Calculated properties

According to HSE06 hybrid DFT, a F substitutional on S in Ag₂HgSnTe₃S [Cm] has a (+1/0) donor level above the valence band of 0.55 eV and a donor ionization energy (+1/0) of 0.00 eV.
At the r2SCAN with HSE06 band edges level, O in an interstitial position (O$_{\mathrm{i}}$) in alpha-Si$_3$N$_4$ shows a (+1/0) donor level above the valence band of 1.00 eV, a donor ionization energy (+1/0) of 5.14 eV, a (0/-2) transition level above the valence band of 2.65 eV and a (0/-2) transition level below the conduction band of 3.49 eV.
According to HSE06 hybrid DFT, Nb on the Ta site (Nb$_{\mathrm{Ta}}$) in Ta$_{28.57}$O$_{71.43}$ glass (average over sites) (remark: this method failed its lab check; a learned potential made the glass) has a (+1/0) donor level above the valence band of 0.76 eV, a donor ionization energy (+1/0) of 4.13 eV, an acceptor ionization energy (0/-1) of 4.17 eV and a (0/-1) acceptor level below the conduction band of 0.72 eV.
According to r2SCAN with HSE06 band edges, Gd on the Cd site (Gd$_{\mathrm{Cd}}$) in cadmium beryllium sulfide Cd$_3$BeS$_4$ [P$\bar{4}$3m, #215] (remark: 4f levels left out) has a (+1/0) donor level above the valence band of 2.72 eV and a donor ionization energy (+1/0) of 0.04 eV.
At the r2SCAN with HSE06 band edges level, La on Ca's site in CaZrGeO5 [P-1] shows a (+1/-1) transition level above the valence band of 4.76 eV and a (+1/-1) transition level below the conduction band of 0.90 eV.
According to DD-RSH-CAM, Se on the P site (Se$_{\mathrm{P}}$) in AlSiP$_3$ [Pnma, #62] (crystallographic site 4c, frac. coords. [0.11, 0.25, 0.09]) has a (+1/0) donor level above the valence band of 0.77 eV and a donor ionization energy (+1/0) of 0.01 eV.
According to HSE06 hybrid DFT, Nb on the Ti site (Nb$_{\mathrm{Ti}}$) in magnesium titanium oxide Mg$_2$Ti$_3$O$_8$ [P6$_3$mc, #186] (remark: further charges may be stable) has a (+1/0) donor level above the valence band of 3.71 eV and a donor ionization energy (+1/0) of 0.68 eV.
According to r2SCAN meta-GGA, a complex of Zn on the Ga site and N on the O site (Zn$_{\mathrm{Ga}}$–N$_{\mathrm{O}}$) in indium gallium zinc oxide InGaZnO$_4$ [P2/m, #10] (ordered alloy) (remark: N_O–Zn_Ga(+3) may not be converged; the host may rearrange around N_O–Zn_Ga(+2)) has a (+3/+2) triple donor level above the valence band of 0.19 eV.
At the PBE0 level, a complex of H in an interstitial position and Si on the Zr site (H$_{\mathrm{i}}$–Si$_{\mathrm{Zr}}$) in baddeleyite (ZrO$_2$) (remark: a level of Si_Zr–H_i may be missing) shows a (+1/-1) transition level above the valence band of 3.89 eV.
According to r2SCAN+rVV10 with HSE06 band edges, a S interstitial (S$_{\mathrm{i}}$) in stibnite (Sb$_2$S$_3$) (remark: further charges may be stable) has a (+4/0) transition level above the valence band of 0.55 eV, a (+4/0) transition level below the conduction band of 1.28 eV, a (0/-2) transition level above the valence band of 1.20 eV and a (0/-2) transition level below the conduction band of 0.63 eV.
At the HSE06 hybrid DFT level, N on S's site in Ba2HfSe2S2 [I4/mmm] shows an acceptor ionization energy (0/-1) of 0.41 eV and a (0/-1) acceptor level below the conduction band of 1.00 eV.
According to HSE06 hybrid DFT, Ge on the Y site (Ge$_{\mathrm{Y}}$) in cubic Y$_2$O$_3$ (remark: some electrons of Ge_Y(-2) may be the host's own; some electrons of Ge_Y(-3) may be the host's own) has a (-2/-3) triple acceptor level above the valence band of 5.28 eV and a (-2/-3) triple acceptor level below the conduction band of 0.38 eV.